DFT results

Formula & Space group & System & experiment & Method & Remark & Result \\
\hline
rhombohedral RbFe(SeO$_{3}$)(SeO$_{4}$) & R$\bar{3}$m & - & - & r²SCAN+U & has imaginary modes & largest imaginary phonon frequency -81 cm-1; phonon cut-off frequency ν$_{max}$ 974 cm-1 \\
Ca2Pt8Si & Amm2 & - & - & r2SCAN & - & unscreened plasma energy of the conduction electrons 3.65 eV; unscreened plasma energy (minimum over polarisation directions) 3.03 eV; localized surface plasmon resonance quality factor −ε$_{1}$/ε$_{2}$ at 633 nm 0.33; total solar absorptance of an opaque surface 36 %; T$_{vis}$ of a 10 nm film 21 %; spectral width of the indefinite-permittivity range 0.00 eV \\
tetragonal Pd2CeGe2 & #139 & - & - & r2SCAN & - & Re ε$_{r}$ at 633 nm wavelength -4.7; imaginary part of the dielectric function at 633 nm 11 \\
V2Ga3Si & Fdd2 & - & - & SevenNet-0 (machine-learned potential) & - & formation energy from the elements -0.21 eV per atom \\
tetragonal CaCuN & P4$_{2}$/mmc & native Cu interstitial & - & r²SCAN with HSE06 band edges & - & trap level E$_{t}$ − E$_{v}$ (+1/0) 1.37 eV; trap depth E$_{c}$ − E$_{t}$ (+1/0) 0.01 eV \\
KIrS2 & R-3m & - & - & r²SCAN shifted to the HSE06 gap & - & refractive index n (λ → ∞) 2.73; electronic contribution to the dielectric constant 7.43; real refractive index (589 nm) 2.99; long-wavelength birefringence 0.530; 589 nm birefringence 0.691; photon energy at which the direct absorption coefficient reaches 1 μm⁻¹ 2.52 eV \\
C & Fd-3m & -1.2% uniaxial strain along [111] & unstrained C (diamond, Fd-3m): band gap = 5.5 eV (bulk) & DD-r²SCANH & - & calculated VBM–CBM gap 5.61 eV \\
AgPdCrO4 & Imma & at 600 K & - & r²SCAN+U & - & phonon frequency at 50% of cumulative κ$_{lat}$ (grain size 100 nm) 162 cm-1; phonon frequency at 90% of cumulative κ$_{lat}$ (grain size 100 nm) 341 cm-1 \\
FeCo4Pt6Zn & Pmm2 & - & - & r2SCAN & doubtful: it includes the strain energy of another functional's geometry & formation energy from the elements -0.24 eV per atom \\
interface between Zr$_{5}$Te$_{4}$ and Si(110) & - & - & - & r2SCAN & - & interfacial energy per unit area (γ$_{int}$) 0.68 J m-2 \\
NbFePt6 & P4/mmm & - & - & r2SCAN & - & Fe-projected spin moment magnitude from a calculation with spin-orbit coupling 3.58 μB \\
tetragonal ScPdZn & I4mm & - & - & r2SCAN & - & spectral width of the indefinite-permittivity range 0.00 eV; average interband dielectric loss factor ε″ over the 800–2500 nm band 19 \\
monoclinic Na$_{3}$Ni$_{2}$OsO$_{6}$ & C2/m & - & - & r²SCAN+U & - & volume per atom 10.6 Å³/atom \\
Rb2KGeBr5 & Cmc21 & - & - & r²SCAN+rVV10 & - & 4p orbital population per Ge atom (occupied states) 1.7; 4p orbital population per Br atom (occupied states) 5.6; VBM-referenced center of mass of the occupied Br 4p partial DOS -2.30 eV \\
triclinic Sr$_{9}$Ni$_{7}$O$_{21}$ & P1 & - & - & r²SCAN+U & - & net magnetization 0.050 T \\
Pd$_{3}$S(110) on ZrMo$_{2}$O$_{8}$(001) & - & - & - & r²SCAN+rVV10 & this method failed a lab check: work of separation & work of separation W$_{sep}$ 0.96 J m-2 \\